First-principles data

compound, symmetry, functional, result
ScBrCl₂, P1, SCAN+rVV10, volume of the conventional unit cell 217.2 Å³; number of atoms in the cell 8
intermetallic BaTi₄Cu₂, P4/mmm, r2SCAN meta-GGA, volume of the conventional unit cell (77 atoms) 1700 Å³
tantalum tungsten platinum telluride TaWPt₂Te₈, P2/m, AM05, volume of the conventional unit cell (12 atoms) 318.1 Å³; volume per atom 26.51 Å³
Cu, Fm3̄m, DFT (PBEsol), volume of the conventional unit cell (4 atoms) 45.37 Å³